DFT results

crystal & space group & method & T$_c$ obtained by solving the anisotropic Eliashberg equations [K] \\
\hline
Heusler LuPd$_2$In & - & anisotropic Eliashberg theory in PBEsol & 0.4 \\
WCoP2 & P63/mmc & anisotropic Eliashberg theory in PBEsol & 0.9 \\
LiSrCu$_2$P$_2$ & P$\bar{3}$m1 & anisotropic Eliashberg theory in PBEsol & 0.0 \\
AgAu & P$\bar{6}$m2 & anisotropic Eliashberg theory in PBEsol & 0.0 \\
AgAu$_3$Bi$_2$ & R$\bar{3}$m & anisotropic Eliashberg theory in PBEsol & 0.5 \\
rock-salt HgPo & - & anisotropic Eliashberg theory in PBEsol & 4.3 \\
RhPtPbSb & P3m1 & anisotropic Eliashberg theory in PBEsol & 1.5 \\
rutile RuO$_2$ & - & anisotropic Eliashberg theory in PBEsol & 24.3 \\
BaIrIn2 & Cmcm & anisotropic Eliashberg theory in PBEsol & 0.2 \\
LiScSiAs & P4/nmm & anisotropic Eliashberg theory in PBEsol & 5.4 \\
Hf$_2$Nb$_5$Pt & P4/mmm & anisotropic Eliashberg theory in PBEsol & 6.6 \\
BaSrPt & R3m & anisotropic Eliashberg theory in PBEsol & 0.0 \\
MoH$_2$ & Fm$\bar{3}$m & anisotropic Eliashberg theory in PBEsol & 10.4 \\
Hf$_4$MoPd & P4/mmm & anisotropic Eliashberg theory in PBEsol & 7.9 \\
La$_2$Th & P6$_3$mc & anisotropic Eliashberg theory in PBEsol & 6.8 \\